First-principles data

Crystal & Space group & Functional & Remark & Site magnetic moment (max.) [μ_B] & net magnetization [T] & Magnetic energy difference ΔE = E_other − EFM (lowest-energy other order) [meV per magnetic atom] \\
\hline
triclinic LiFe(SO4)F & P1, no. 1 & r²SCAN+U & the magnetic order is undecided & 3.42 & 0.13 & -4 \\
Fe3GeO6 & Cm & r²SCAN+U & - & 3.95 & 0.42 & -161 \\